{"compound": "O12 P2 S1 Zr2", "space_group": "Cc", "method": "r2SCAN meta-GGA", "principal EFG component Vzz at the S site [×10²¹ V/m²]": -0.97, "EFG asymmetry (S)": 0.66, "magnitude of CQ(S) [MHz]": 1.63, "maximum sulfur nuclear quadrupole resonance (NQR) frequency [MHz]": 0.871}
{"compound": "MgBeSe2", "space_group": "Cm", "system": "holes", "method": "r²SCAN with spin–orbit coupling", "peak thermoelectric power factor per relaxation time at room temperature for a thermopower magnitude of 100 μV/K or more [×10¹⁰ W/(m K² s)]": 6.8}
{"compound": "Bi1 Sb2 Te3 Y6", "space_group": "C2/m", "method": "r²SCAN+rVV10", "G-modulus [GPa]": 37.8, "elastic modulus (E) [GPa]": 95.0, "Poisson ratio (ν)": 0.26, "ρ_calc [g cm⁻³]": 6.41, "inverse volume compressibility [GPa]": 64.9, "A^U": 1.6}
{"compound": "Cd2 Mg1 Sb2", "space_group": "P-3m1", "method": "r2SCAN meta-GGA", "calculated electronic band gap [eV]": 0.0}
{"compound": "As2 Ba1 Ir1", "space_group": "Cmcm", "method": "r2SCAN meta-GGA", "atomic volume [Å^3/atom]": 23}
{"compound": "Br1 Cl1 Er1 H1", "space_group": "P-3m1", "method": "r²SCAN+rVV10 shifted to the HSE06 gap", "ordinary index no at 589 nm (E ⊥ c)": 2.11, "refractive index nc at 589 nm": 2.01}
{"compound": "Ca3WO6", "space_group": "P21/c", "method": "r2SCAN meta-GGA", "hole self-trapping energy [eV]": 0.89, "energy of the self-trapped hole level above the valence band maximum [eV]": 2.25}
{"compound": "C10H16N6O6", "space_group": "P21/c", "method": "r²SCAN+rVV10", "energy above the convex hull [meV/atom]": 380, "atomization energy per atom [eV/atom]": 4.44, "ρ_calc [g cm⁻³]": 1.60}
{"compound": "Nb6 Ni1 Pd1", "space_group": "I4/mmm", "method": "r2SCAN meta-GGA", "density of states at the Fermi level [per eV per atom]": 1.02}
{"compound": "Ba1 H1 In1 Si1", "space_group": "P3m1", "method": "r2SCAN meta-GGA", "valence-band separation Ev1 − Ev2 [eV]": 0.00}
{"compound": "C36H38N4O2", "space_group": "C2", "method": "r²SCAN+rVV10", "atomic volume [Å^3/atom]": 9}
{"compound": "As1 S3 Tl3", "space_group": "R3m", "method": "r²SCAN+rVV10", "specific heat cv at 298 K [J/g·K]": 0.212}
{"compound": "Al1 Cu1 Mg2 Se4", "space_group": "I-4", "method": "HSE06 hybrid DFT", "calculated electronic band gap [eV]": 2.8}
{"compound": "C19H9F6O3P", "space_group": "R-3c", "method": "r²SCAN+rVV10 shifted to the HSE06 gap", "ordinary index no at 589 nm (E ⊥ c)": 2.27, "refractive index nc at 589 nm": 1.48}
{"compound": "stannite Cu2CdSiTe4", "system": "electron trapped by its own lattice distortion", "method": "r²SCAN+rVV10", "remark": "no self-trapped carrier was found", "polaron self-trapping energy [eV]": 0.00}
{"compound": "Ag6 Ca1 F8", "space_group": "R-3", "method": "r2SCAN meta-GGA", "calculated electronic band gap [eV]": 1.2}
{"compound": "Fe3 Ni2 O24 P6 Te1", "space_group": "R3", "method": "r²SCAN+U", "atomic volume [Å^3/atom]": 12}
{"compound": "L12 Ni3Pt", "space_group": "Pm-3m", "method": "r2SCAN meta-GGA", "largest local moment [Bohr magnetons]": 0.90, "Js [T]": 0.70, "absolute DOS spin polarization at EF [%]": 76, "energetic preference for ferromagnetism over the lowest-lying alternative ordering [meV per magnetic atom]": 82, "lab value": "saturation moment per atom 0.38 μB (Cu3Au type (L1_2), ordered, annealed, ordered; extrapolated to 0 K)"}
{"compound": "Br6 Ce1 K1 Li2", "space_group": "R3", "method": "r²SCAN+U", "opposite-spin valence band edge below the VBM [eV]": 1.23, "opposite-spin conduction band edge above the CBM [eV]": 0.85}
{"compound": "Ti3TeO8", "space_group": "P1", "method": "r2SCAN meta-GGA", "remark": "signs depend on the cell's orientation", "piezoelectric polarisation per unit strain, e11 [C m⁻²]": -0.27, "piezoelectric polarisation per unit strain, e12 [C m⁻²]": -0.11, "piezoelectric polarisation per unit strain, e13 [C m⁻²]": -0.17, "piezoelectric polarisation per unit strain, e14 [C m⁻²]": -0.15, "piezoelectric polarisation per unit strain, e15 [C m⁻²]": 0.05, "piezoelectric polarisation per unit strain, e16 [C m⁻²]": 0.09}
{"compound": "Ge1 Li4 Pd2 Te1(113) surface", "space_group": "P-4m2", "method": "r²SCAN+rVV10", "surface energy [J m⁻²]": 0.9}
{"compound": "Cl1 Nd1 Te1", "space_group": "P4/nmm", "system": "evaluated at temperature T = 300 K", "method": "r²SCAN+rVV10", "lattice thermal conductivity κL [W/m-K]": 4.4, "isotopically pure lattice thermal conductivity [W/m-K]": 4.5, "lattice thermal conductivity at a grain size of 100 nm [W/m-K]": 3.5, "phononic thermal diffusivity [mm²/s]": 3.0, "isochoric heat capacity Cv [MJ/(m³ K)]": 1.47, "heat-capacity-weighted anharmonic phonon linewidth as a percentage of frequency": 1.7}
{"compound": "pyrophyllite dehydroxylate (Al2Si4O11)", "system": "interstitial hydrogen atom, at the chemical potential limit most favorable to the defect", "method": "r²SCAN+rVV10 with HSE06 band edges", "E_form (EF at midgap) [eV]": 1.15}
{"compound": "Ag2Mo2O7", "space_group": "P-1", "system": "S on O's site, site 2i at 0.14 0.75 0.84, in equilibrium with the phases into which the crystal would decompose", "method": "r²SCAN with HSE06 band edges", "remark": "further charges may be stable", "E_form (EF at midgap) [eV]": 5.50}
{"compound": "Ca3Zn4Ga2", "space_group": "C2/m", "method": "r2SCAN meta-GGA", "C46 [GPa]": -6.3}
{"compound": "C20H16CoN6O10", "space_group": "P-1", "method": "r²SCAN+rVV10 shifted to the HSE06 gap", "RI (long-wavelength limit)": 1.76, "electronic dielectric constant": 3.10, "n at 589 nm": 1.80, "birefringence Δn at long wavelengths": 0.405, "birefringence at 589 nm": 0.446, "Abbe number": 29}
{"compound": "SrLaGa3O7", "space_group": "Cmm2", "system": "interstitial H, in the growth that favours it most", "method": "r²SCAN with HSE06 band edges", "defect formation energy ΔHD,q (q = +1, EF = EV) [eV]": -2.25, "defect formation energy ΔHD,q (q = -1, EF = EV) [eV]": 5.13}
{"compound": "Be1 N2 W1", "space_group": "P63mc", "method": "r2SCAN meta-GGA", "calculated electronic band gap [eV]": 1.4}
{"compound": "Al12 Mg16 Rh1", "space_group": "R3m", "method": "r2SCAN meta-GGA", "nearest-neighbour Mg–Rh distance [Å]": 2.56, "minimum Al–Al interatomic distance [Å]": 2.61, "nearest-neighbour Mg–Al distance [Å]": 2.85, "minimum Mg–Mg interatomic distance [Å]": 2.93}
{"compound": "CsRh5S8", "space_group": "C2/m", "method": "r2SCAN meta-GGA", "effective mass of electrons [mₑ]": 1.80}
{"compound": "Ag1 Cu1 In2 Te4", "space_group": "I-42m", "system": "evaluated at temperature T = 300 K", "method": "r²SCAN+rVV10", "frequency below which phonons contribute 50% of κL in 100 nm grains [cm⁻¹]": 37, "frequency below which phonons contribute 90% of κL in 100 nm grains [cm⁻¹]": 79}
{"compound": "rhombohedral Al2O3(0001) with a Xe(111) overlayer", "method": "r²SCAN+rVV10 with HSE06 band edges", "valence band discontinuity ΔEv (positive if higher in Xe) [eV]": -0.774, "conduction band discontinuity ΔEc (positive if higher in Xe) [eV]": -2.00}